Computed values

According to DFT-r2SCAN, vasilite (Pd16S7) has a constant-volume heat capacity at 50 K of 186 J/(mol K), a constant-volume heat capacity at 100 K of 356 J/(mol K), a constant-volume heat capacity at 200 K of 490 J/(mol K), a constant-volume heat capacity at 298 K of 531 J/(mol K), a constant-volume heat capacity at 600 K of 564 J/(mol K) and a constant-volume heat capacity at 1000 K of 570 J/(mol K).